DFT results

- cesium scandium thorium selenide CsScThSe5 in No. 63: r2SCAN+rVV10 volume 29.5 Å3/atom